Computed values

BaTa2O6 (space group Fm-3m) by HSE06 -> theoretical smallest direct gap 3.45 eV, crystal density 7.84 g/cc, ΔE vs. competing phases 83 meV per atom; vs observed: BaTa2O6 (hexagonal, P6/mmm): density 7.65 g/cm³ (experimental density); BaTa2O6 (tetragonal, P4/mbm): band gap 3.8 eV
AlZn2Ag9 (space group P4/mmm, tetragonal) by r2SCAN -> volume 17 Å³ per atom
SnKIO6 (space group P312, trigonal) by r2SCAN shifted to the HSE06 gap -> long-wavelength index of refraction 1.72, ion-clamped dielectric constant 2.96, refractive index at 589 nm 1.75, long-wavelength Δn 0.060, optical birefringence at 589 nm 0.065, Abbe value 40
Bi2RhLa (space group C2/c, monoclinic) by r2SCAN+rVV10 -> real part of the relative permittivity at 633 nm 3.2, dielectric loss factor ε″ at 633 nm wavelength 18
Cmcm Ta3N5(001) on R-3m RbLuO2(10-14) by r2SCAN+rVV10 -> work of interfacial separation 1.41 J m-2, shortest nearest-neighbor distance across the interface 2.00 Å, dipole potential step across the interface 3.19 eV
kesterite SnZnAg2Te4 by HSE06 -> theoretical smallest direct gap 0.90 eV, crystal density 5.83 g/cc, ΔE vs. competing phases -13 meV per atom
CrRb2H5 (space group P4/mmm, tetragonal) by r2SCAN shifted to the HSE06 gap -> ordinary refractive index at 589 nm 1.68, refractive index along the c axis at 589 nm 1.70
CoCsF4 (space group P-1, triclinic) by r2SCAN+U -> net magnetic moment μ 0.0 μB/atom
CoBiSr2O6 (space group I4/m, tetragonal) by r2SCAN+U (remark: has imaginary modes) -> most negative phonon frequency -66 cm^-1, maximum phonon wavenumber 673 cm^-1
RuFeSr3O7 (space group I4mm, tetragonal) by r2SCAN+U -> volume 13 Å³ per atom
hexagonal perovskite RbMgH3 (space group P63/mmc), at 300 K by r2SCAN -> frequency below which phonons contribute 50% of κ_L in 100 nm grains 57 cm^-1, frequency below which phonons contribute 90% of κ_L in 100 nm grains 199 cm^-1
Ga3AgSc6 (space group P21/m, monoclinic) by r2SCAN -> theoretical energy band gap 0.0 eV
Pb7La (space group P4/mmm, tetragonal), (001) surface by RPBE -> ΔE_H (RPBE) 0.69 eV, RPBE-calculated adsorption energy E_ads for CO -0.01 eV, RPBE adsorption energy difference ΔE_H − ΔE_CO 0.70 eV
Fe5B6 (space group Cmmm) by r2SCAN + spin-orbit coupling -> MCA constant 0.43 MJ/m³, MAE 0.047 meV per magnetic atom, anisotropy field 0.89 T, magnetic hardness parameter √(K/(μ₀M_s²)) 0.60, theoretical maximum energy product 301 kJ/m³, spin contribution to the magnetization 1.23 T
theta-CuGa2 (space group P4/mmm) by r2SCAN -> Fermi-level density of states 0.23 per eV per atom
Co4Cu (space group I4/m) by r2SCAN -> interband contribution to ε_2 at 0.5 eV 46, interband contribution to ε_2 at 0.75 eV 45, interband contribution to ε_2 at 1 eV 38, interband contribution to ε_2 at 1.25 eV 27, interband contribution to ε_2 at 1.5 eV 20, interband contribution to ε_2 at 2 eV 18